First-principles data

| Compound | Symmetry | Case | Functional | Remark | Enthalpy of formation [eV/atom] | experiment |
|---|---|---|---|---|---|---|
| monoclinic chromium(III) chloride | - | - | r2SCAN+U+rVV10 | - | -1.43 | formation enthalpy = -560 kJ/mol (monoclinic) |
| cesium hexafluorocobaltate(IV) | Fm-3m | - | r2SCAN+U | - | -2.52 | - |
| AgF2Na5O4 | C2/m | treated as non-magnetic | r2SCAN | - | -1.45 | - |
| lithium manganese plutonium selenide Li3MnPu2Se6 | C2/m | - | r2SCAN | - | -1.51 | - |
| Sr3CaHg2Ge2 | P-4m2 | - | LDA | - | -0.72 | - |
| hafnium manganese germanide HfMn2Ge2 | I4/mmm | - | r2SCAN | - | -0.33 | - |
| zinc nickel tin oxide ZnNiSnO4 | Imma | - | r2SCAN+U | - | -1.70 | - |
| lanthanum scandium neptunium oxide LaScNpO6 | P-31c | - | r2SCAN+U | - | -3.49 | - |
| Ti-W-Cu compound Ti2WCu | P4/mmm | - | HSE06 | - | 0.00 | - |
| HgGaAlSeTe3 | P1 | - | HSE06 | - | -0.52 | - |
| sodium osmium chloride Na3OsCl8 | C222 | - | r2SCAN+rVV10 | - | -1.33 | - |
| lead titanium tantalum oxide PbTiTaO6 | P-31c | - | r2SCAN | - | -2.58 | - |
| indium scandium aluminum antimonide In3ScAl2Sb6 | Pmm2 | - | r2SCAN | - | -0.30 | - |
| HfCo4Ge6 | I-42m | - | PET-OMat-S (machine-learned potential) | - | -0.28 | - |
| Ir3Ni3Cu | Cm | - | r2SCAN | - | 0.07 | - |
| barium strontium gold arsenide BaSrAu2As2 | P-3m1 | m/n superlattice, m = 1, n = 1 | AM05 | - | -0.92 | - |
| C5H15B10IO2 | P-1 | - | r2SCAN+rVV10 | - | -0.23 | - |
| Ba-Pt-Au-Ga compound Ba2Pt3AuGa4 | P-4m2 | - | r2SCAN | - | -0.81 | - |
| rock salt titanium nitride | - | - | r2SCAN | - | -1.95 | formation enthalpy = -338 kJ/mol (cubic, 298 K) |
| titanium palladium nitride Ti2PdN | R3m | - | PBEsol | - | -1.25 | - |
| Sr2Ge3Al5 | P-4m2 | - | HSE06 | doubtful: it includes the strain energy of another functional's geometry | -0.23 | - |
| Al6CaLa3O18Th2 | P321 | - | r2SCAN+U | - | -3.62 | - |
| yttrium gold silicide YAu2Si2 | P4/nmm | - | r2SCAN | - | -0.55 | - |
| Ca2MnNpO6 | R-3 | - | r2SCAN+U | - | -2.99 | - |
| lanthanum rhodium zinc silicide La3Rh2Zn2Si4 | Immm | - | r2SCAN | - | -0.82 | - |
| rubidium potassium indium bromide Rb2KInBr4 | P2/m | - | r2SCAN+rVV10 | - | -1.65 | - |
| potassium mercury gold chloride K2HgAuCl6 | C2/m | - | r2SCAN+rVV10 | - | -1.31 | - |
| NbPt4SSe9 | P3m1 | - | rev-vdW-DF2 | - | -0.47 | - |
| AsMg2MnO6 | P1 | - | r2SCAN+U | - | -2.24 | - |
| C11H9CeN2O7 | P-1 | - | r2SCAN+rVV10 | - | -0.78 | - |
| Hf3ScZn2Al6 | R3m | - | HSE06 | doubtful: it includes the strain energy of another functional's geometry | -0.47 | - |
| PdAuGa4 | I41/amd | - | r2SCAN | - | -0.34 | - |